Crystal  Space group  Functional  Remark  Result
LaBiO4  C2/c  HSE06 hybrid DFT  -  cell volume 353.3 Å³; number of atoms in the cell 24; volume per atom 14.72 Å³
tetragonal Cl5 Cs4 Tl1  I4  PET-OMat-S (machine-learned potential)  -  unit cell volume (Z = 2) 851.6 Å³
orthorhombic Mo1 Nb1 Se8 W2  Imm2  PBE+D3(BJ)  -  unit cell volume (Z = 2) 481.1 Å³; volume per atom 20.05 Å³
monoclinic Al2 As3 Na2  P21/c  r2SCAN meta-GGA  -  unit cell volume 1273 Å³; number of atoms in the cell 56
rhombohedral Bi2 Fe1 O6 Ru1  R3  DFT (PBE)  not the ground state  unit-cell volume (hexagonal axes, Z = 3) 384.9 Å³
rhombohedral Al5 As1 P4  R3m  r2SCAN meta-GGA  -  unit cell volume (hexagonal axes) 630.1 Å³; number of formula units Z 3
siderite (FeCO3)  R-3c  DFT (PBEsol)  -  unit cell volume (hexagonal axes, Z = 6) 282.0 Å³
monoclinic Al1 N2 P1  C2/m  rev-vdW-DF2  -  volume of the unit cell 198.6 Å³; number of formula units Z 4
orthorhombic O8 Pd1 Pt1 Ru2  Immm  DFT-LDA  -  cell volume V 247.8 Å³; number of atoms in the cell 24; volume per atom 10.32 Å³
zinc-blende ZnSe  F-43m  MACE-MPA-0 (machine-learned potential)  -  unit-cell volume 189.9 Å³; number of formula units Z 4
LiBeSb  P63mc  r2SCAN meta-GGA  -  unit cell volume (Z = 2) 101.5 Å³
hexagonal Hf1 P2  P6/mmm  rev-vdW-DF2  -  unit cell volume 48.48 Å³; number of atoms in the cell 3
tetragonal Li1 O1  P42/mmc  AM05  -  unit cell volume 42.91 Å³; number of atoms in the cell 4
orthorhombic Ag1 O3 Sb1  Pnn2  r²SCANh  -  volume of the conventional unit cell (60 atoms) 820.8 Å³; volume per atom 13.68 Å³
hexagonal Ge1 Si1  P63/mmc  r2SCAN meta-GGA  -  unit-cell volume 71.32 Å³; number of formula units Z 2
AuCl3  P21/c  optB86b-vdW  -  volume of the unit cell 417.6 Å³; number of atoms in the cell 16
orthorhombic B2 La1 Rh2  Fddd  r2SCAN meta-GGA  -  conventional cell volume (40 atoms) 604.4 Å³
tetragonal Ca2 Li1 N2 Ni1  P42/mnm  r2SCAN meta-GGA  -  volume of the unit cell 181.4 Å³; number of formula units Z 2
hexagonal ordered Ga0.5Al0.5Se  P-6m2  r²SCAN+D3(BJ)  -  unit-cell volume 197.3 Å³; number of atoms in the cell 8
orthorhombic ordered Sn0.5Ge0.5O2  F222  DFT (PBEsol)  -  conventional cell volume (24 atoms) 292.2 Å³
monoclinic ordered In0.8Ga0.2As0.8Sb0.2  Cm  r²SCAN+D3(BJ)-ATM  -  conventional cell volume (20 atoms) 562.8 Å³
cubic Hg1 Pd1  P213  r2SCAN meta-GGA  -  cell volume V (8 atoms) 144.9 Å³
K2Na2PdPtAs4  C2/m  HSE06 hybrid DFT  -  unit-cell volume (20 atoms) 499.5 Å³
rhombohedral Pb1 Si6 Sn1  R3m  r2SCAN meta-GGA  -  unit cell volume (hexagonal axes, Z = 3) 570.2 Å³
orthorhombic Cs5 F2 H4 Na1  Cmmm  DFT (PBEsol)  -  volume of the unit cell 652.7 Å³; number of formula units Z 2
rhombohedral Be4 Mg3 Se2 Te5  R3m  revPBE0  -  volume of the conventional unit cell (hexagonal axes, 42 atoms) 1071 Å³
Cs2Rb2Au2AsP  Pm  PET-MAD-S 1.6 (machine-learned potential)  -  unit-cell volume 274.4 Å³; number of formula units Z 1; volume per atom 34.30 Å³
triclinic Co1 Ni2 Se4  P-1  r2SCAN meta-GGA  -  unit cell volume 118.2 Å³; number of formula units Z 1
monoclinic ordered In0.6Ga0.2Al0.2Sb  Cm  PET-OMat-S+D3(BJ) (machine-learned potential)  -  unit cell volume (20 atoms) 648.9 Å³; volume per atom 32.45 Å³
rhombohedral In1 O6 Sc3  R3  DFT (PBE)  -  unit cell volume (hexagonal axes) 368.8 Å³; number of atoms in the cell 30; volume per atom 12.29 Å³
orthorhombic Fe1 Sb1 V1  Cmcm  r2SCAN meta-GGA  -  volume of the unit cell 184.4 Å³; number of atoms in the cell 12
tetragonal Nb1 O6 Sr2 Ti1  P4/mmm  PW91  -  unit cell volume 128.5 Å³; number of atoms in the cell 10